trigonal SrSiTeO6 (No. 149) / r²SCAN / energy of the self-trapped electron level below the conduction band edge 2.25 eV / electron self-trapping energy 0.71 eV